{"compound": "magnesium cadmium cobalt oxide (Mg2CdCo4O7)", "space_group": "R3m", "method": "MACE-MPA-0 (machine-learned potential)", "volume [Å³ per atom]": 13}